Simulation summary

optB86b-vdW gives NiAgPd2In2 (P3m1) (+1% biaxial strain in the (11-20) plane) a N(E) within ~0.2 eV of E$_F$ of 0.451 states/eV per atom.
r2SCAN+rVV10 predicts that lithium tartrate (P2$_1$/c) has an E_above_hull of 124 meV per atom, a cohesive energy (E$_{coh}$) of 4.96 eV per atom and a ρ$_{calc}$ of 1.91 g/cm3.